cubic perovskite potassium magnesium trifluoride, ε_biax = +2.4% in the (001) plane, all other strains zero
functional: DFT (PBEsol)
mean distance to the closest neighbouring atom: 2.187 Å
shortest Mg nearest-neighbour distance: 1.996 Å
longest center-to-vertex distance in the Mg coordination polyhedron: 2.044 Å